Calculations on TaWCu2 in Fm-3m with PET-MAD-S 1.6 (machine-learned potential) yield a ΔE_f of 0.45 eV atom⁻¹.